Q: What does r2SCAN meta-GGA give for tetragonal Ti4CoNi (space group P4/mmm)?
A: The unit cell volume (6 atoms) is 86.52 Å³.

Q: What does r2SCAN+rVV10 give for rhombohedral PbI2 (plumbous iodide) (space group R3m)?
A: The unit cell volume (hexagonal axes) is 374.1 Å³ and the number of formula units Z is 3.

Q: What does r2SCAN+rVV10 give for cubic Cs2ZnGeCl6 (space group Fm-3m)?
A: The unit cell volume is 1066 Å³ and the number of atoms in the cell is 40.

Q: What does PET-MAD-S 1.6 (machine-learned potential) give for MgCdZn3O5 (space group Imm2)?
A: The unit cell volume is 251.7 Å³ and the number of atoms in the cell is 20.